Computed values

Within DFT-HSE06, TaGe in Fm-3m is found to have a conventional cell volume of 142.0 Å³ and a number of atoms in the cell of 8.
Within DFT-HSE06, PbSeS in Pmn21 is found to have a conventional cell volume of 181.0 Å³ and a number of atoms in the cell of 6.
Within DFT-r2SCAN, Sc2Cu3Al5 in Cmc21 is found to have a unit cell volume of 631.6 Å³, a number of formula units Z of 4 and a volume per atom of 15.79 Å³.
Within GFN1-xTB (tight binding), B5P2As2Sb in I-4m2 is found to have a unit cell volume (Z = 2) of 264.8 Å³ and a volume per atom of 13.24 Å³.